Computed values

1. Ti3SiC (Pnma): DFT-r2SCAN Ti 3d orbital occupancy per atom 2.9, occupied Ti 3d band center relative to the Fermi level -1.99 eV, Si 3p orbital occupancy per atom 3.2, occupied Si 3p band center relative to the Fermi level -2.97 eV, C 2p orbital occupancy per atom 3.4, occupied C 2p band center relative to the Fermi level -3.42 eV